First-principles data

DFT-r2SCAN gives a neutral silicon vacancy (V_Si) in K₆CuSi₂O₈ (P-1, No. 2) (silicon chemical potential at its upper limit) an E_f (unrelaxed) of 14.56 eV.

DFT-r2SCAN gives a (11-20) slab of Hf₅NiSb₃ (P6₃/mcm, No. 193) (NSP calculation) a surface energy γ of 1.4 J/m².

TM gives UPt (Cmcm) (+3.6% biaxial strain in the (001) plane) (remark: doubtful: a label or description may not fit the structure that was computed) a net magnetization of 0.8 μB per atom. Experimentally, unstrained UPt (CrB type, Cmcm) has a saturation moment per atom of 0.1 μB (approximate, magnetization).

r²SCAN+U predicts that MnF₂ (Pbcn, No. 60) has a largest sphere-integrated spin magnetic moment of 4.23 μB, an average spin splitting within 1 eV below the valence band maximum of 0.030 eV, a splitting between spin-up and spin-down bands averaged over the bottom 1 eV of empty states of 0.012 eV and a relative energy of the lowest-lying non-altermagnetic spin structure (lowest altermagnet taken as zero) of 4.7 meV per magnetic atom. In experiments on MnF2 (rutile, P42/mnm), the ordered moment is 5 μB (for Mn).

DFT-r2SCAN gives MgAg5Zn4 (P4/mmm) a position of the reflectivity dip of 410 nm and a reflectance at the dip of 58 %.

DFT-r2SCAN predicts that Ba8Nb7O24 (P3m1) has a formation enthalpy of -3.1 eV/atom.

DFT-r2SCAN gives Sr₃Ca₂Al₉ (R-3m, No. 166) an absorption cross section per unit volume of a small sphere in water from 400 to 700 nm of 15 μm²/μm³ and an absorption cross section per unit volume of a small sphere in water from 700 to 1350 nm of 5.6 μm²/μm³.

DFT-r2SCAN predicts that MgZrCu (I4mm, No. 107) has a Re(ε) at 633 nm of 0.39 and an imaginary part of the dielectric function at 633 nm of 13.

r²SCAN+rVV10 gives BaAg₂VSe₃S (P1, No. 1) a shear modulus μ of 15.0 GPa, an E of 40.1 GPa, a Poisson's ratio σ of 0.34, a ρ_calc of 5.56 g cm⁻³, a bulk modulus (K) of 39.8 GPa and a universal anisotropy index (5G_V/G_R + K_V/K_R − 6) of 0.55.

DFT-PBEsol gives Ge₃C (Imm2, No. 44) a softest optical mode frequency at q = 0 (negative if unstable) of 24.85 1/cm.

DFT-r2SCAN gives SrCaLa₂Ni (P4/mmm, No. 123) an absorption cross section per unit volume of a small sphere in water from 400 to 700 nm of 26 μm²/μm³ and an absorption cross section per unit volume of a small sphere in water from 700 to 1350 nm of 6.8 μm²/μm³.

DFT-r2SCAN gives Ba₂MnPt₄Sn₃ (P-4m2, No. 115) an average Bader volume per Ba atom of 25.3 Å3, an average Bader volume per Mn atom of 14.9 Å3, an average Bader volume per Pt atom of 27.2 Å3 and an average Bader volume per Sn atom of 21.0 Å3.

DFT-r2SCAN gives TaNbRuPt (Pmmm, No. 47) an interband ε_2 averaged over 800–2500 nm of 24.

DFT-r2SCAN predicts that the (100) surface of GdCuS2 (P21/c) (12.5 Å film) has a VBM depth below vacuum of 4.7 eV.

r²SCAN+rVV10 gives NH₄Gd(C₂O₄)₂·H₂O (P2/c, No. 13) an axial strain ε_a (%) at a volume strain of 1% of 0.29, a percent change in lattice parameter b per 1% change in volume of 0.31 and a percent change in lattice parameter c per 1% change in volume of 0.42.

DFT-r2SCAN predicts that Ca2Ni3GaSi4 (P-4m2) has an imaginary dielectric function ε_2 (interband only) at 3 eV of 10 and an imaginary dielectric function ε_2 (interband only) at 5 eV of 7.8.

DFT-HSE06 gives Pd₄AuCuSn₄ (Pm, No. 6) (+2.4% [010] uniaxial strain) a volume per atom of 19 Å³ per atom.

r²SCAN with HSE06 band edges predicts that a niobium-on-tantalum antisite defect (Nb_Ta) in Li₂TaNbO₆ (R3, No. 146) (remark: further charges may be stable) has a number of unpaired spins in charge state +4 of 0.00, a number of unpaired spins in charge state +3 of 1, a number of unpaired spins in charge state 0 of 0.00 and a number of unpaired spins in charge state -1 of 1.

vdW-DF2 gives AlGa2B2P5 (R3m) (at 1.5 GPa) a theoretical E_gap of 1.0 eV.

r²SCAN+rVV10 predicts that glassy Si₃₉.₄B₂.₁O₁₁.₇N₄₆.₈ (remark: a learned potential made the glass) has a longitudinal acoustic velocity of 9.64 km/s and a transverse sound velocity of 5.50 km/s.

r²SCAN+rVV10 with HSE06 band edges predicts that O on P's site in In2AsP (P-4m2) has a number of unpaired spins in charge state +1 of 0.00 and a number of unpaired spins in charge state 0 of 1.

DFT-r2SCAN predicts that Ac₂CoSi₃ (Fmmm, No. 69) has a N_6d(E_F) of Ac in states/(eV·Ac atom) of 0.53, a N_5f(E_F) of Ac in states/(eV·Ac atom) of 0.061, a N_3d(E_F) of Co in states/(eV·Co atom) of 0.76 and a N_3p(E_F) of Si in states/(eV·Si atom) of 0.13.

DFT-r2SCAN gives TiPd₄Au (Cmme, No. 67) a DOS at the Fermi level (SOC included) of 0.64 per eV per atom.

DFT-r2SCAN gives Mg₂Zr₂PdAuIn₂ (P-4m2, No. 115) a power reflection coefficient at 589 nm of 42.96 %, an optical constant n at 589 nm of 2.817, an Im(ñ) at 589 nm of 2.277, an optical constant n at 193 nm of 1.399 and an Im(ñ) at 193 nm of 2.534.